Computed values

BaCs2Cl2Br2 [#139], keeping the Cs2PbCl2Br2 lattice by HSE06+BSE → binding energy of the lowest Q = 0 exciton 1.012 eV, excitation energy of the lowest-lying bright excitonic state 4.623 eV, index of refraction n at a wavelength of 589 nm accounting for electron-hole attraction 1.792
ordered Mg0.25Zn0.75O [#31], n-type conduction by HSE06+SOC → Seebeck coefficient (1e+18 cm⁻³ doping, 300 K) -335 uV/K, Seebeck coefficient (1e+19 cm⁻³ doping, 300 K) -153 uV/K, Seebeck coefficient (1e+20 cm⁻³ doping, 300 K) -42 uV/K
Bi4Pd3 [#12] by r²SCAN → hyperbolic window width 0.00 eV, avg. Im ε_inter for λ from 800 to 2500 nm 49
PbSnNb10 [#12], [100] axis strained uniaxially by -0.75% by HSEsol → N(E) within ~0.4 eV of EF 0.615 states/eV per atom, strain energy 0.568 meV atom⁻¹, uniaxial stress σ (positive in tension) -1.159 GPa
WLu2O6 [#13], H interstitial (H(i)) by r2SCAN with HSE06 band edges → ZPL energy for hole capture by the 0 charge state 3.65 eV, reorganisation energy λ for hole capture by a centre of charge 0 0.83 eV, average phonon energy ⟨ħω⟩ for hole trapping at a defect of charge 0 84 meV, lower-bound estimate of the Huang–Rhys parameter S for hole trapping in charge state 0 9.9, classical barrier ΔEb for non-radiative hole capture in the 0 charge state 2.39 eV, luminescence peak if a centre of charge 0 captures a hole radiatively 2.82 eV
Ni3GeTe2 [#194], (0001) facet, sites: 2 by RPA, on RPBE's structures → CO adsorption energy E_ads calculated within the random-phase approximation (RPA) -0.06 eV
MgPtAu6 [I4/mmm] by r²SCAN → average volume per atom 17.1 Å^3/atom
P2-CoNaO2 by r2SCANh → formation energy from the elements -1.62 eV/atom
Cs3NaMn2Cl9 [P-3m1] by HSE → theoretical Eg (one spin channel) 5.28 eV
MoMn3V4 [#229] by LDA (VWN) → N(E) within ~0.4 eV of EF 0.689 states/eV per atom, spin polarization near the Fermi level -5.19 %, largest local spin magnetic moment μ_spin 0.322 Bohr magnetons
ordered USe0.5S1.5 [#166] by r2SCAN+rVV10 → magnetic moment per atom 0.67 μB/atom
PbO2 [#11] by r2SCAN+rVV10 → elastic constant C46 1.1 GPa